Calculated properties

Formula  Symmetry  Case  Functional  Electron band mass [m₀]  expt.
Au1 Be1 Cs1 S2  Cmme  -  r2SCAN+rVV10  0.42  -
C8H15Cl3HgN2  Cc  -  r2SCAN+rVV10  2.70  -
Tl3POS3  P63  -  r2SCAN+rVV10  0.40  -
Na2Zn2O3  P43212  -  r²SCAN  0.31  -
Ag1 Ce2 Li1 O2 Te2  P-4m2  -  r²SCAN  2.80  -
Ir1 O6 Si1 Sr1  P312  -  r²SCAN  2.30  -
Np1 Sb2 Se6 Tl3  C2/m  -  r2SCAN+rVV10  0.23  -
Cs3 Sn1 Te3  C2/c  -  r2SCAN+rVV10  0.80  -
B2 In1 Lu1 O6  R-3  -  r²SCAN  0.57  -
Ba2SrV2O8  R-3m  -  HSE06  1.71  -
Ag1 P3 S6  P2/c  -  r2SCAN+rVV10  1.30  -
Cl10 Eu1 Sr4  I4/mmm  -  r2SCAN+rVV10  0.96  -
BaTiO3  Amm2  +3.6% shear strain between [001] and [010]  TASK  0.85  BaTiO3 (P4mm): electron mass = 6.5 m_e (n-type)
Ba1 Mn1 Se3 Sr1  Pnma  -  r2SCAN+rVV10  0.69  -
Hg1 S2 Se2 Zn3  Pmm2  -  HSE12s  0.14  -
La3 N5 W1  I4/mcm  -  r²SCAN  1.50  -